Calculated properties

compound	symmetry	system	theory	remark	result	experiment
tetragonal GdCrO₄	I4₁22, No. 98	-	r2SCAN+U	-	highest phonon frequency 930 cm-1; mean phonon frequency 365 cm-1; Debye temperature of the mean phonon frequency 700 K; widest phonon gap 260 cm-1; zero point energy 67.9 meV/atom; isochoric specific heat at 298 K 0.415 J/(g K)	-
LaAg2Sn2	C2/m	-	r2SCAN meta-GGA	-	nearest neighbours (Ag–Sn) 2.79 Å; nearest neighbours (Sn–Sn) 2.79 Å; nearest neighbours (La–Sn) 3.26 Å	-
orthorhombic CoVSe₄	Pmn2₁, No. 31	-	HSE06 hybrid DFT	-	calculated band gap 0.0 eV	-
hexagonal Ba₃Sc₂TeO₉	P6₃mc, No. 186	-	r2SCAN meta-GGA	-	rms displacement along one axis at 0 K (Ba) 0.038 Å; rms displacement along one axis at 0 K (Sc) 0.039 Å; rms displacement along one axis at 0 K (Te) 0.029 Å; rms displacement along one axis at 0 K (O) 0.062 Å	-
Cd5ZnSSe5	R3	-	r2SCAN0	-	calculated smallest direct gap 2.773 eV	-
orthorhombic InAlSe₂S	Cmc2₁, No. 36	-	r2SCAN+rVV10	-	formation energy -0.9 eV/atom	-
orthorhombic Hf₂ZnGa	Amm2, No. 38	-	r2SCAN meta-GGA	-	mean interband ε2 from 800 to 2500 nm 20	-
monoclinic Li₄RhSbO₆	C2, No. 5	-	r2SCAN shifted to the HSE06 gap	-	refractive index at long wavelengths 1.98; electronic permittivity 3.93; refractive index at 589 nm 2.02; birefringence at long wavelengths 0.108; birefringence at 589 nm 0.121; Abbe number 33	-
Ag2UO4	I4/mmm	-	DD-RSH-CAM	-	calculated band gap 3.6 eV	-
hexagonal ScAuAl	P6̄2c, No. 190	-	r2SCAN meta-GGA	-	resistivity times mean free path along worst axis 44.0 ×10⁻¹⁶ Ω m²	-
monoclinic La₁₂CoNi₉Ir₂Al₁₂	Pm, No. 6	-	r2SCAN+rVV10	-	density 6.54 g/cm³; energy above competing phases 24 meV/atom; cohesive energy 5.00 eV/atom; states at Fermi level 0.41 per eV per atom	-
Sr2CoN2	I4/mmm	-	r2SCAN meta-GGA	-	quadrupole coupling size (Co) 263 MHz; highest NQR line (Co) 56.3 MHz; field gradient Vzz (N) -2.16 ×10²¹ V/m²; field gradient's asymmetry (N) 0.02; quadrupole coupling size (N) 1.07 MHz; highest NQR line (N) 0.805 MHz	-
rhombohedral In₆TeO₁₂	R3̄, No. 148	H interstitial	r2SCAN with HSE06 band edges	-	transition level above valence band (+1/0) 2.86 eV; transition level below conduction band (+1/0) 0.01 eV	-
CsAuH2	R-3m	-	DFT (PBEsol)	doubtful: it relaxed to a cell whose proportions differ from the given one's by over 8%	bulk modulus 8 GPa	-
tetragonal Co₂PdPtSi₂	P4mm, No. 99	-	r2SCAN meta-GGA	-	plasma frequency 3.95 eV; rms Fermi velocity 3.43 ×10⁵ m/s; resistivity times mean free path 11.8 ×10⁻¹⁶ Ω m²; lowest plasma frequency 3.72 eV; highest plasma frequency 4.05 eV; resistivity times mean free path along best axis 10.8 ×10⁻¹⁶ Ω m²	-
YCo5	P6/mmm	-	r2SCAN meta-GGA	-	density 7.71 g/cm³	density = 7.69 g/cm³ (hexagonal)
trigonal Ni₃Co₂Cu	P3̄m1, No. 164	-	PET-OMat-S (machine-learned potential)	-	lowest optical phonon at the zone centre (negative if imaginary) 28.30 cm⁻¹	-
Ta5Si3	Fmmm	Pd substituting for Si (9-fold site), 1 in 12	optB86b-vdW	-	density of states within about 0.4 eV of the Fermi level 0.340 states/eV per atom	-
monoclinic Cs₃HoEr₂S₆	C2/m, No. 12	-	r2SCAN+rVV10 shifted to the HSE06 gap	-	refractive index at long wavelengths 2.18; electronic permittivity 4.74; refractive index at 589 nm 2.27; birefringence at long wavelengths 0.050; birefringence at 589 nm 0.063; Abbe number 16	-
rhombohedral Li₄ErTm₃Te₈	R3̄m, No. 166	-	r2SCAN+rVV10 shifted to the HSE06 gap	4f levels left out	calculated onset above band gap 1.29 eV; onset of direct absorption at 10 per μm 2.98 eV; direct absorption at 589 nm 0.00 per μm; efficiency of an ideal solar cell 0.5 μm thick by direct absorption 3.0 %	-
Zn3MnS4	P3m1	-	r2SCAN and HSE06	signs depend on the cell's orientation	piezoelectric strain coefficient (d15) 4.9 pC/N; piezoelectric strain coefficient (d22) -0.3 pC/N; piezoelectric strain coefficient (d31) 1.4 pC/N; piezoelectric strain coefficient (d33) -2.2 pC/N	-
orthorhombic Zr₂Ag₂In	Cmmm, No. 65	-	r2SCAN meta-GGA	-	elastic constant (C11) 166 GPa; elastic constant (C12) 86.2 GPa; elastic constant (C13) 90.0 GPa; elastic constant (C22) 186 GPa; elastic constant (C23) 63.5 GPa; elastic constant (C33) 138 GPa	-
tetragonal ordered Hf₀.₅Zr₀.₅Zn	P4/mmm, No. 123	-	r2SCAN meta-GGA	-	quadrupole coupling size (Zr) 3.31 MHz; highest NQR line (Zr) 0.994 MHz; field gradient Vzz (Zn) 0.01 ×10²¹ V/m²	-
cubic SrLaPd₄(100) surface	F4̄3m, No. 216	outermost layer a half-occupied layer of La, subsurface 2 Pd	r2SCAN meta-GGA	-	outer atoms move out from slab middle (La) -0.55 Å	-